DFT results

compound, symmetry, case, theory, remark, result
Sc₈P₃S₄O, "R3̄m, #166", "iodine at the sulfur position (I(S)) (site 1 of 2), substitution level 1/8", OFR2, -, density of states within about 0.4 eV of the Fermi energy 0.440 states/eV per atom
SnNi₅S, "P4/mmm, #123", -, r2SCAN, "metallic, and in good metals electrons carry most of the heat", B/G ratio 2.99; vl 5.50 km s⁻¹; S-wave velocity VS 2.65 km s⁻¹; average elastic wave velocity vm 2.98 km s⁻¹; Debye temperature TD 385 K; glass limit of κ_lat 1.1 W m-1 K-1